Calculated properties

Ba6Sb3P (P21/c) was studied in r²SCAN+rVV10, where its shear modulus equals 9.6 GPa, its Young's modulus equals 25.8 GPa, its Poisson ratio equals 0.34, its density equals 4.51 g/cm³, its hydrostatic bulk modulus equals 25.0 GPa and its universal anisotropy index equals 0.85.